{"formula": "PbFCl", "case": "two-dimensional crystal", "xc": "HSE06", "computed Eg^dir [eV]": 5.345, "average two-dimensional elastic modulus E2D [N/m]": 51.50}